First-principles data

Q: What does the study of a defect (r2SCAN+rVV10, against HSE06's band edges, with one trapped carrier's self-interaction removed) give for interstitial H (H_i) in Mg3Te2I2 (R-3m, rhombohedral)?
A: The E_f(defect) at EF = (EV + EC)/2 for the most favorable chemical potentials is 1.97 eV.

Task: estimate the PBEsol result for wurtz-stannite Cu2CdSiS4 (-1.5% axial strain in the [010] direction) (remark: without LO-TO splitting).
Answer: highest phonon wavenumber at q = 0 (without LO–TO splitting) 515 1/cm

Task: estimate the HSE06 with spin-orbit coupling where it matters, at 300 K result for AlGeTe3 (P-31m, trigonal) (carriers: electrons).
Answer: m*_DOS,e (HSE06) 0.68 m₀

Q: What does full matrix elements in PBEsol, on HSE06's bands give for aluminum arsenide?
A: The mobility of electrons from a full-matrix-element calculation is 500 cm2/V·s and the hole mobility calculated with full matrix elements is 210 cm2/V·s.

Task: estimate the r2SCAN result for SrGeN2 (P21/c, monoclinic).
Answer: hole effective mass at 19° from the c* axis 2.0 m₀, mh* (∥ b) 2.8 m₀ and mh* (19° from a) 4.0 m₀

Task: estimate the r2SCAN+rVV10 with HSE06 band edges result for a hexagonal Nb3Se4(10-10) contact to SiO2(001) (I-42d) (remark: this method failed a lab check: a barrier's change between two metals on one substrate).
Answer: n-type Schottky barrier 3.40 eV and p-type Schottky barrier 4.43 eV

Q: What does r2SCAN give for Pt3Al2 (P-3m1, trigonal)?
A: The average Bader charge of Pt is -1.49 e and the average Bader charge of Al is 2.23 e.

Q: What does r2SCAN give for Zr2Ti4C3S3 (C2/c, monoclinic)?
A: The zirconium 4d occupation number per atom is 3.0, the titanium 3d occupation number per atom is 2.8, the Ti 3d-band center vs. EF (occupied states) is -3.04 eV, the carbon 2p occupation number per atom is 3.4, the C 2p-band center vs. EF (occupied states) is -3.58 eV and the sulfur 3p occupation number per atom is 4.7.

Task: estimate the r2SCAN result for the (211) surface of cubic ZrO2 (Fm-3m) (ending in half a plane of ZrO2 over ZrO2).
Answer: energy of occupied surface states above the valence band maximum 0.17 eV and isotropic part of the surface stress tensor (positive for tension) 1.1 N/m

Q: What does r2SCAN+rVV10 give for PtSbTe (Pbca, orthorhombic)?
A: The volume per atom is 24.2 Å³ per atom.

Task: estimate the r2SCAN+U result for Zn2FeTeO6 (P1, triclinic).
Answer: convex hull distance ΔE_hull 61 meV/atom, crystallographic density Dx 6.24 g/cm3 and formation energy with SOC -1.492 eV per atom

Task: estimate the r2SCAN result for a (102)-oriented ordered In0.5Ga0.5Bi surface (I-42d, tetragonal) (remark: on (102), N next to Ga, H to Bi).
Answer: dissociation barrier of adsorbed NH3 (r2SCAN) 1.83 eV, kinetic barrier to dissociative adsorption of NH3 gas with the r2SCAN meta-GGA 0.95 eV, r2SCAN energy of NH3 fragments coadsorbed on neighboring sites 0.44 eV and r2SCAN transition-state energy for NH3 dissociation 0.953 eV

Task: estimate the r2SCAN result for Ru2Pt (P-3m1).
Answer: ⟨ε2^inter⟩ (800–2500 nm) 87

Task: estimate the r2SCAN+D4 result for RbCuS (Cmcm).
Answer: volume per atom 32.8 Å³ per atom

Q: What does r2SCAN give for Pb3STeSe (C2/m)?
A: The volume per atom is 30.2 Å³ per atom.

Task: estimate the r2SCAN with HSE06 band edges result for a Cl atom occupying an O lattice site (ClO) in calcium indate (Fd-3m, cubic).
Answer: (1+/0) donor level above the valence band 3.51 eV and donor ionization energy (1+/0) 0.05 eV

Q: What does LDA give for ordered Ga0.25Al0.75As (P-3m1, trigonal)?
A: The density of states within about 0.2 eV of the Fermi energy is 0.294 states/eV per atom.

Task: estimate the r2SCAN result for CaScPt2Ga4 (Amm2, orthorhombic) (remark: metallic, and in good metals electrons carry most of the heat).
Answer: B/G 2.26, longitudinal sound velocity vL 4.38 km s⁻¹, transverse sound velocity 2.31 km s⁻¹, mean acoustic wave velocity 2.59 km s⁻¹, TD 295 K and minimum phonon thermal conductivity 0.74 W/mK

Q: What does HISS give for a neutral vacancy on the O sublattice (VO) (site 5 of 8) in ordered Mg0.375Cd0.25Zn0.375O (Pm, monoclinic) (32-atom supercell)?
A: The theoretical largest eigenvalue gap in the neighborhood of the Fermi level is 3.036 eV and the theoretical HOMO-LUMO energy gap ΔEHL is 3.036 eV.

Q: What does HSE06 give for Mg4BeSe2Te3 (Imm2, orthorhombic)?
A: The formation enthalpy is -1.04 eV per atom.

Q: What does MS1 give for NiPt (Pmma, orthorhombic) (pressure: 3 GPa)?
A: The net magnetization is 0.69 μ_B/atom.
Measurements on NiPt (disordered, Fm-3m) at ambient pressure find a saturation moment per atom of 0.25 μB (disordered, vibrating sample magnetometer).

Q: What does MACE-MPA-0+D3(BJ) (machine-learned potential) give for Rb2BaCd2O4 (C2/m)?
A: The minimum optical phonon frequency ω_min at the Γ point (imaginary modes negative) is 56.84 1/cm.

Task: estimate the r2SCAN result for Sc3Zr2Co2 (C2/m, monoclinic).
Answer: incompressibility 81 GPa

Task: estimate the r2SCAN result for Na2PbP2O7 (P-1, triclinic).
Answer: avg. Bader vol. (Na) 8.8 Å3, avg. Bader vol. (Pb) 21.8 Å3, avg. Bader vol. (P) 2.9 Å3 and avg. Bader vol. (O) 16.2 Å3

Q: What does r2SCAN give for MnIr4Al5 (P4/mmm)?
A: The dNN(Ir–Al) is 2.57 Å and the dNN(Mn–Al) is 2.64 Å.

Q: What does r2SCAN give for TaWIr2 (P4/mmm)?
A: The EFG asymmetry (Ta) is 0.00 and the EFG asymmetry (W) is 0.00.

Q: What does r2SCAN with HSE06 band edges give for interstitial H (H_i) in RhSnS (P21/c, monoclinic)?
A: The (1+/0) donor level above the valence band is 0.52 eV and the donor ionization energy (1+/0) is 0.03 eV.

Task: estimate the r2SCAN+rVV10 result for a bcc Na(100)/cubic Ir(100) junction, lattice match 2.
Answer: work of interfacial separation 2.38 J/m^2, shortest film–substrate distance 2.87 Å and work function of Na minus that of Ir -3.01 eV

Task: estimate the HSE06 result for SrSnC (P4/nmm).
Answer: minimum optical phonon frequency ω_min at the Γ point (imaginary modes negative) 72.94 1/cm

Task: estimate the r2SCAN+rVV10 result for 3R-molybdenum sulfide selenide.
Answer: E(VB) − E(VB−1) 1.84 eV

Q: What does HSEsol give for a neutral vacancy on the N sublattice (VN) (next to 2 Ti and 4 W) in TiW3N4 (Imm2, orthorhombic) (32-atom supercell)?
A: The density of states within about 0.4 eV of the Fermi energy is 0.280 states/eV per atom.

Q: What does r2SCAN give for TlOsTaO6 (Cm, monoclinic)?
A: The θCW is -192 K.